Computed values

With r2SCAN+rVV10, we obtain for Ga<sub>3</sub>AsTeSe<sub>2</sub> (No. 8) an E<sub>hull</sub> of 27 meV atom⁻¹, a cohesive energy of the solid of 3.39 eV atom⁻¹, a mass per unit volume of 5.31 g/cc and a formation enthalpy with spin-orbit coupling of -0.524 eV atom⁻¹. Calculations on Ho<sub>3</sub>ONSe<sub>2</sub> (No. 12) with r²SCAN (remark: 4f levels left out) yield an E<sub>hull</sub> of 2 meV atom⁻¹ and a mass per unit volume of 7.98 g/cc. Calculations on BaAg<sub>2</sub>GeSe<sub>2</sub>S<sub>2</sub> (No. 42) with r2SCAN+rVV10 yield an E<sub>hull</sub> of 9 meV atom⁻¹, a cohesive energy of the solid of 3.90 eV atom⁻¹ and a mass per unit volume of 5.44 g/cc. With r2SCAN+U, we obtain for Rb<sub>2</sub>Pu<sub>3</sub>AsO<sub>12</sub> (No. 2) an E<sub>hull</sub> of 137 meV atom⁻¹ and a mass per unit volume of 6.23 g/cc. With r²SCAN, we obtain for Sr2CuUO6 (C2/m) an E<sub>hull</sub> of 50 meV atom⁻¹, a cohesive energy of the solid of 5.82 eV atom⁻¹, a mass per unit volume of 6.76 g/cc and a formation enthalpy with spin-orbit coupling of -2.852 eV atom⁻¹. Calculations on Rb(N<sub>2</sub>)(N<sub>3</sub>) (No. 59) with r2SCAN+rVV10 yield an E<sub>hull</sub> of 20 meV atom⁻¹, a cohesive energy of the solid of 4.29 eV atom⁻¹ and a mass per unit volume of 2.32 g/cc. Calculations on KPbMgCl<sub>6</sub> (No. 163) with r2SCAN+rVV10 yield an E<sub>hull</sub> of 74 meV atom⁻¹, a cohesive energy of the solid of 3.24 eV atom⁻¹, a mass per unit volume of 3.08 g/cc and a formation enthalpy with spin-orbit coupling of -1.682 eV atom⁻¹. Calculations on KZnPuTe<sub>3</sub> (No. 63) with r2SCAN+rVV10 yield an E<sub>hull</sub> of 9 meV atom⁻¹, a cohesive energy of the solid of 3.44 eV atom⁻¹, a mass per unit volume of 6.06 g/cc and a formation enthalpy with spin-orbit coupling of -1.118 eV atom⁻¹. With r2SCAN+U, we obtain for NaCrF<sub>6</sub> (No. 62) an E<sub>hull</sub> of 0.0 meV atom⁻¹ and a mass per unit volume of 3.00 g/cc. Calculations on C14H18Cl2N2 (C2) with r2SCAN+rVV10 yield an E<sub>hull</sub> of 131 meV atom⁻¹, a cohesive energy of the solid of 4.70 eV atom⁻¹ and a mass per unit volume of 1.40 g/cc. With r2SCAN+rVV10, we obtain for SnH<sub>2</sub>F<sub>2</sub> (No. 4) an E<sub>hull</sub> of 22 meV atom⁻¹, a cohesive energy of the solid of 3.43 eV atom⁻¹, a mass per unit volume of 3.71 g/cc and a formation enthalpy with spin-orbit coupling of -1.441 eV atom⁻¹. Calculations on KAuC2 (P4/mmm) with r²SCAN yield an E<sub>hull</sub> of 310 meV atom⁻¹, a cohesive energy of the solid of 4.75 eV atom⁻¹, a mass per unit volume of 4.60 g/cc and a formation enthalpy with spin-orbit coupling of 0.123 eV atom⁻¹. Calculations on K<sub>2</sub>HBO<sub>2</sub> (No. 36) with r²SCAN yield an E<sub>hull</sub> of 54 meV atom⁻¹, a cohesive energy of the solid of 4.35 eV atom⁻¹ and a mass per unit volume of 2.22 g/cc. Calculations on Bi4CoFe3O12 (P1) with r2SCAN+U yield an E<sub>hull</sub> of 26 meV atom⁻¹, a mass per unit volume of 8.37 g/cc and a formation enthalpy with spin-orbit coupling of -1.361 eV atom⁻¹. Calculations on BaSrMgSe<sub>3</sub> (No. 62) with r2SCAN+rVV10 yield an E<sub>hull</sub> of 35 meV atom⁻¹, a cohesive energy of the solid of 4.40 eV atom⁻¹ and a mass per unit volume of 4.66 g/cc. With r2SCAN+rVV10, we obtain for C<sub>14</sub>H<sub>14</sub>CdN<sub>2</sub>O<sub>5</sub> (No. 2) an E<sub>hull</sub> of 149 meV atom⁻¹, a cohesive energy of the solid of 4.97 eV atom⁻¹ and a mass per unit volume of 1.98 g/cc. With r²SCAN, we obtain for LiHfSbS<sub>4</sub> (No. 74) an E<sub>hull</sub> of 13 meV atom⁻¹, a cohesive energy of the solid of 4.41 eV atom⁻¹, a mass per unit volume of 4.52 g/cc and a formation enthalpy with spin-orbit coupling of -1.221 eV atom⁻¹. Calculations on LiBaCeS<sub>3</sub> (No. 63) with r2SCAN+rVV10 yield an E<sub>hull</sub> of 0.0 meV atom⁻¹, a cohesive energy of the solid of 5.13 eV atom⁻¹ and a mass per unit volume of 4.20 g/cc. With r2SCAN+U, we obtain for Ba<sub>2</sub>FeInO<sub>5</sub> (No. 36) an E<sub>hull</sub> of 89 meV atom⁻¹ and a mass per unit volume of 6.08 g/cc. Calculations on CaCd<sub>2</sub>IrO<sub>6</sub> (No. 14) with r²SCAN yield an E<sub>hull</sub> of 17 meV atom⁻¹, a cohesive energy of the solid of 4.33 eV atom⁻¹, a mass per unit volume of 7.30 g/cc and a formation enthalpy with spin-orbit coupling of -1.497 eV atom⁻¹. Calculations on RaY2F8 (#12) with r²SCAN yield an E<sub>hull</sub> of 0.0 meV atom⁻¹, a cohesive energy of the solid of 5.93 eV atom⁻¹, a mass per unit volume of 5.81 g/cc and a formation enthalpy with spin-orbit coupling of -4.409 eV atom⁻¹. With r2SCAN+rVV10, we obtain for C<sub>18</sub>H<sub>17</sub>ClN<sub>2</sub>O<sub>2</sub> (No. 2) an E<sub>hull</sub> of 272 meV atom⁻¹, a cohesive energy of the solid of 4.96 eV atom⁻¹ and a mass per unit volume of 1.47 g/cc. With r2SCAN+rVV10, we obtain for Ca<sub>2</sub>Bi<sub>10</sub>O<sub>17</sub> (No. 8) an E<sub>hull</sub> of 92 meV atom⁻¹, a cohesive energy of the solid of 4.23 eV atom⁻¹, a mass per unit volume of 8.13 g/cc and a formation enthalpy with spin-orbit coupling of -1.394 eV atom⁻¹. With r²SCAN, we obtain for Cs<sub>3</sub>Au<sub>2</sub>Br (No. 123) an E<sub>hull</sub> of 8 meV atom⁻¹, a cohesive energy of the solid of 2.62 eV atom⁻¹, a mass per unit volume of 6.09 g/cc and a formation enthalpy with spin-orbit coupling of -0.870 eV atom⁻¹.